Simulation summary

Calculations on Y4SnSbS2 (P2/m) with DFT-HSE06 yield a volume of the unit cell (8 atoms) of 203.0 Å³.

Calculations on MnNi3Te2Se2 (Cmm2) with MACE-MPA-0 (machine-learned potential) yield a volume of the unit cell (Z = 2) of 337.2 Å³.